α-SrCN2, interstitial hydrogen by HSE06 hybrid DFT -> transition level above valence band (+1/-1) 2.83 eV, transition level below conduction band (+1/-1) 2.01 eV
Br3 C1 Li1 N2 Sr2 (space group Fd-3m, cubic), antisite lithium on the strontium sublattice by r2SCAN with HSE06 band edges (remark: further charges may be stable) -> transition level above valence band (0/-1) 1.12 eV, transition level below conduction band (0/-1) 4.11 eV
B5 Na1 O9 Pb1 (space group P2_1/c, monoclinic), substitutional thallium impurity at the lead site by HSE06 hybrid DFT -> transition level above valence band (+1/0) 1.85 eV, transition level below conduction band (+1/0) 4.10 eV, transition level above valence band (0/-1) 1.89 eV, transition level below conduction band (0/-1) 4.05 eV
β-Ga2O3, substitutional fluorine impurity at the oxygen site adjacent to a substitutional lithium impurity at the gallium site by PBE0 -> transition level above valence band (+2/+1) 0.69 eV, transition level above valence band (+1/0) 1.44 eV, transition level above valence band (0/-1) 1.73 eV
sillimanite (Al2SiO5), oxygen monovacancy, site 4c at 0.0 0.25 0.52 by r2SCAN with HSE06 band edges (remark: further charges may be stable) -> transition level above valence band (+2/0) 3.73 eV, transition level below conduction band (+2/0) 3.34 eV
Cd1 Sc2 Se4 (space group Fd-3m, cubic), interstitial scandium by r2SCAN+rVV10 with HSE06 band edges (remark: further charges may be stable) -> transition level above valence band (+3/+2) 1.02 eV, transition level below conduction band (+3/+2) 0.34 eV, transition level above valence band (+2/+1) 1.14 eV, transition level below conduction band (+2/+1) 0.22 eV
MgSiO3 ilmenite, antisite magnesium on the silicon sublattice by HSE06 hybrid DFT (remark: further charges may be stable) -> transition level above valence band (-1/-2) 2.01 eV, transition level below conduction band (-1/-2) 6.12 eV
beta-Si3N4 (space group P63/m), C on Si's site next to C on Si's site by HSE06 hybrid DFT (remark: C_Si–C_Si(-4) may not be converged) -> transition level above valence band (-2/-4) 4.56 eV, transition level below conduction band (-2/-4) 1.21 eV